According to PBEsol, AlRuCe$_2$O$_6$ (P4/mmm) (remark: another spin order may be lower) has a magnetic moment of 1.23 μB per formula unit.
At the PBE0 level, Ba$_3$Na$_5$RbO$_6$ (P2$_1$/m) shows a total spin moment per formula unit of 0.00 μB.
According to PBEsol, TiMnLaSi$_2$ (I$\bar{4}$m2) (remark: another spin order may be lower) has a net moment per formula unit of 1.42 μB.
At the PBE level, Mn3Fe2CoAs3 (Amm2) shows a magnetic moment per formula unit of 12.04 μB.
At the MGGAC level, VSe$_2$ (P$\bar{3}$m1) shows a magnetic moment of 1.09 μB/formula unit.
At the r²SCAN level, Ir$_2$SrSb$_2$ (P4/nmm) (remark: the magnetic order is undecided) shows a net moment of 0.27 μB/formula unit.
According to PBEsol, Fe$_3$Y (R$\bar{3}$m) has a net magnetic moment per f.u. of 5.42 Bohr magnetons.
According to PBE0, AlCaLiF$_6$ (LiCAF) has a total spin moment of 0.00 μB/formula unit.
According to r²SCAN+rVV10, ZnSeO$_4$ (I$\bar{4}$) has a total spin moment of 0.00 μB per formula unit.
At the HSE06 level, FePdP (P4/nmm) (remark: other calculations of this phase find no net moment) shows a net magnetic moment of 1.91 μB per formula unit.
According to PBEsol, NbCr$_5$C$_6$ (Pmmm) (remark: doubtful; another spin order may be lower) has a total magnetic moment of 4.74 μB/formula unit.
At the PBEsol level, Y$_2$CaO (R$\bar{3}$m) shows a magnetic moment per formula unit of 0.00 μB.
At the HSE06+D3 level, CoP (Pnma) shows a total spin moment per formula unit of 0.3 μB.
At the r²SCAN level, CuNi$_3$LaSrP$_4$ (Pmm2) shows a total spin moment per formula unit of 0.00 μB.
At the r²SCAN+U+rVV10 level, MnZn$_3$O$_4$ (R3m) shows a total magnetic moment per formula unit of 0.00 μB.
At the r²SCAN level, InZn$_2$LiSe$_4$ (I$\bar{4}$2m) shows a total spin moment of 0.00 μB per formula unit.